Sr₄V₂O₂₁Se₆ in Fdd2 by r²SCAN => formation energy per atom -1.93 eV/atom
TlSbTe₂ in R-3m by r²SCAN+rVV10 => shear modulus G 21.7 GPa, E 54.2 GPa, transverse contraction ratio 0.25, volumetric mass density 7.25 g/cm3, incompressibility K 35.3 GPa, universal elastic anisotropy (A_U) 2.8; vs experimental value: density 7.26 g/cm³
chalcopyrite AlAgTe₂ by HSEsol => calculated energy band gap 2.09 eV; vs experimental value: band gap 2.27 eV (chalcopyrite, direct)
ZrSrSi₂O₇ in P2₁/c, (100) surface, terminated by O over O and Si by r²SCAN => surface energy σ 0.97 J/m²
CaS₂O₇ in P-1 by r²SCAN => C44 15.9 GPa, C55 25.4 GPa, C66 11.1 GPa, C14 -4.0 GPa, C15 2.3 GPa, C16 -7.9 GPa
MnAuZn intermetallic in P-62m by r²SCAN (remark: metallic, and in good metals electrons carry most of the heat) => B/G ratio 2.88, longitudinal speed of sound 3.82 km s⁻¹, shear wave velocity 1.86 km s⁻¹, average acoustic velocity 2.09 km s⁻¹, θ_Debye 248 K, minimal lattice thermal conductivity (k_min) 0.66 W/m-K
Ag₂InAl₂ intermetallic in P4/mbm by r²SCAN => EFG tensor eigenvalue V_zz for Al 1.39 ×10²¹ V/m², asymmetry parameter of the electric field gradient at Al 0.74, absolute value of eQV_zz/h at the aluminum nucleus 4.94 MHz, highest-frequency Al NQR line 1.37 MHz
ZB InP, Hᵢ-O_P by r²SCAN => metastable E(+2/+1) - E_VBM 0.46 eV
ruthenium selenide (RuSe₂) in Pa-3, point defect V_Ru, in the growth limit that most favours this defect by r²SCAN with HSE06 band edges (remark: further charges may be stable) => formation energy at the VBM for charge state -2 3.53 eV
Ni2In-type CoMnGe, (10-10) biaxial strain, ε = +1.6% by HSE06 => lowest ω_opt(Γ) (< 0 if imaginary) -40.01 cm-1
barium palladium germanide (BaPdGe₂) in Pmmn by r²SCAN => occupation n_5p per Ba atom 6.0, Ba 5p-band center vs. E_F (occupied states) -13.72 eV, occupation n_4d per Pd atom 9.3, Pd 4d-band center vs. E_F (occupied states) -3.48 eV, occupation n_4s per Ge atom 1.6, Ge 4s-band center vs. E_F (occupied states) -8.24 eV
sodium strontium indium chloride (NaSrInCl₆) in P-31c by r²SCAN => r²SCAN energy gap without spin-orbit interaction 4.17 eV
Zr4Ni2S in C2/m by r²SCAN => imaginary dielectric function ε_2 (interband only) at 0.5 eV 46, imaginary dielectric function ε_2 (interband only) at 0.75 eV 42, imaginary dielectric function ε_2 (interband only) at 1 eV 41, imaginary dielectric function ε_2 (interband only) at 1.25 eV 35, imaginary dielectric function ε_2 (interband only) at 1.5 eV 26, imaginary dielectric function ε_2 (interband only) at 2 eV 18
Nb₂TaBa₂RbO₁₀ in Cmcm by r²SCAN => volume per atom 15.9 Å^3/atom
La₃Pd₃Au₂ intermetallic in P-62m by r²SCAN => B_0 88 GPa
InCdAsS in R3m by r²SCAN + spin-orbit coupling (remark: The undoped crystal's own electrons and holes change the coefficient by 10 μV/K or more up to 10¹⁸ per cm³ at 600 K and up to 10¹⁹ at 900 K, and the second set's often at heavier doping and lower temperature too. Those values, of which some even have their sign reversed, hang on the gap, and on giving electrons and holes the same relaxation time. r2SCAN usually makes a gap too narrow. HSE06 gives these bands a gap of 0.80 eV) => undoped electrical conductivity over relaxation time at 300 K 9.1e-05 ×10¹⁸ per Ω m s, undoped electrical conductivity over relaxation time at 600 K 0.026 ×10¹⁸ per Ω m s, undoped electrical conductivity over relaxation time at 900 K 0.22 ×10¹⁸ per Ω m s
copper cobalt fluoride (CuCoF₆) in P-1 by r²SCAN+U => magnetization M 0.25 μB per atom
low-cristobalite AlPO4 in C2221 by r²SCAN => refractive index for polarisation parallel to the a-axis 1.466, refractive index n_b (E ∥ b) 1.466, n (E ∥ c) 1.463; vs experimental value: AlPO4 (berlinite, P3121): refractive index 1.53 (single crystal, at 589 nm, along c, synthetic); AlPO4 (phase not stated): refractive index 1.5243 (single crystal, at 600 nm, in the basal plane, 298 K)
L12 ScRh₃(100)/α-Nd₂S₃(100) junction by r²SCAN+rVV10 (remark: this method failed a lab check: work of separation) => work of separation (WoS) 2.38 J/m²
YAu₂Al intermetallic in P6₃/mmc by r²SCAN => real permittivity ε′ at 633 nm -0.77, imaginary part of the dielectric function at 633 nm 11
NbIr intermetallic in P4/mmm, geometry: r2SCAN by RPA => B_0 277 GPa; vs experimental value: bulk modulus 301 GPa (CuAu type)
rubidium cobalt aluminum chloride (RbCoAlCl₆) in C2 by r²SCAN+U+rVV10 => volume per atom 26.8 Å^3/atom
single-layer PdSe₂/Ti₃C₂Cl₂ interface by r²SCAN+rVV10 with HSE06 band edges (remark: this method failed a lab check: a barrier's change between two contacts, against spectra) => electron injection barrier 0.909 eV, hole injection barrier 1.336 eV
tin mercury selenide (SnHgSe₂), two-dimensional structure, 2L, parallel, top-layer Se over bottom-layer Sn by PET-OMat-S+D3(BJ) (machine-learned potential) => binding energy per unit area between the two layers 0.349 J/m²
Gd₃Ni₈Sn₄ intermetallic in P6₃mc, (11-20) surface by r²SCAN => work function φ 3.59 eV
CdGa4As4S in R3m, holes by r²SCAN + spin-orbit coupling (remark: The undoped crystal's own electrons and holes change the coefficient by 10 μV/K or more up to 10¹⁸ per cm³ at 900 K, and the second set's often at heavier doping and lower temperature too. Those values hang on the gap, and on giving electrons and holes the same relaxation time. r2SCAN usually makes a gap too narrow. HSE06 gives these bands a gap of 1.17 eV) => S at carrier concentration 1e+18 cm⁻³ and T = 900 K 493 μV K⁻¹, S at carrier concentration 1e+19 cm⁻³ and T = 900 K 373 μV K⁻¹, S at carrier concentration 1e+20 cm⁻³ and T = 900 K 203 μV K⁻¹, S at carrier concentration 1e+21 cm⁻³ and T = 900 K 90 μV K⁻¹
Ba12Pd5Ag in C2/m by r²SCAN+rVV10 => calculated energy band gap 0.00 eV
ordered Ba₀.₂₅Sr₀.₇₅O in Pm-3m by r²SCAN => total (electronic + ionic) dielectric constant 30.6
Sr2CuFeO3S in P4/nmm, (001) surface, ending in O over Sr by r²SCAN => mean tensile surface stress (τ_11 + τ_22)/2 1.4 N/m
Y₂PS in R-3m by r²SCAN => B_0 92 GPa
trigonal MgI₂(0001)/tetragonal AlInAs₂(100) [zincblende (110)] junction by r²SCAN+rVV10 => work of separation (WoS) 0.178 J/m², closest atomic contact across the interface 3.72 Å, interface dipole potential step ΔV -0.203 eV
cadmium tin arsenide (Cd₂SnAs₄) in Pnma by r²SCAN+rVV10 => normalized first moment of the occupied As 4s projected density of states about the VBM -10.92 eV, occupation n_4p per As atom 3.8, normalized first moment of the occupied As 4p projected density of states about the VBM -3.07 eV